DFT results

- zirconium diselenide (ZrSe$_2$) (space group No. 186): r2SCAN+rVV10 bulk modulus 27.7 GPa